DFT results

Ga4Mo2TiHf5 in Cm | r2SCAN meta-GGA | average distance between Ti and its 14 nearest neighbours 3.043 Å | average distance between Hf and its 14 nearest neighbours 3.041 Å